First-principles data

DFT (r2SCAN) gives Ag2GaSbS4 (Pmn2_1) a calculated band gap of the nonpolar reference structure of 0.29 eV.